Simulation summary

CdRuF₆ in R3̄ by r2SCAN → mean electron mass 10.00 electron masses
beta-strontium carbodiimide, pressurized to 6 GPa by rev-vdW-DF2 → mean electron mass 0.57 electron masses
C4H20N18O2 in P-1 by r2SCAN+rVV10 → mean electron mass 4.50 electron masses
Fr₂NaMoCl₆ in Fm3̄m by r2SCAN+U+rVV10 → mean electron mass 1.10 electron masses
CrSnSbO₆ in P3̄1c by r2SCAN+U → mean electron mass 0.33 electron masses
InGa₄AlN₆ in Pmm2 by r2SCAN → mean electron mass 0.18 electron masses
Sr₂YNi₂AlO₇ in Ima2 by r2SCAN+U → mean electron mass 1.30 electron masses
C24H26Cl2CoN4O16 in P-1 by r2SCAN+rVV10 → mean electron mass 5.30 electron masses
Na₂BaMn(PO₄)₂ in P3̄m1 by r2SCAN+U → mean electron mass 0.53 electron masses
NaAu₃ZrTe₄ in P4̄2m, (100) plane strained biaxially by -1.2% by LDA → mean electron mass 0.27 electron masses
NaAg₃HfTe₄ in P4̄3m, +2.4% uniaxial strain parallel to [001] by r2SCAN → mean electron mass 1.18 electron masses
CsThS3 in C2/m by r2SCAN+rVV10 → mean electron mass 1.40 electron masses
Zn₂IBr₃ in Pmm2 by r2SCAN+rVV10 → mean electron mass 0.30 electron masses
tin(II) tungstate (SnWO₄) in P2₁3 by r2SCAN → mean electron mass 9.00 electron masses
LiCaCoH₆ in F4̄3m by r2SCAN → mean electron mass 0.72 electron masses
Rb₄H₂S in I4₁/amd by r2SCAN+rVV10 → mean electron mass 2.60 electron masses
Pb3Zn3WO6(PO4)2 in P321 by r2SCAN → mean electron mass 2.50 electron masses
C₁₁H₁₄AuCl₄NOS in P1̄ by r2SCAN+rVV10 → mean electron mass 29.00 electron masses
Mg₃TeSe₂ in Immm, (010) plane strained biaxially by +2% by r2SCAN → mean electron mass 0.28 electron masses
Ga4Se3S in P63mc, +1.2% uniaxial strain along [1-100] by EV93 → mean electron mass 0.20 electron masses
CsScCdBr₆ in P312 by r2SCAN (remark: doubtful) → mean electron mass 1.51 electron masses
TlMnFe2Cl8 in P1 by r2SCAN+U+rVV10 → mean electron mass 12.00 electron masses
Ba₂HIO₆ in Cm by r2SCAN → mean electron mass 0.64 electron masses
alpha-cesium orthomolybdate by r2SCAN → mean electron mass 6.80 electron masses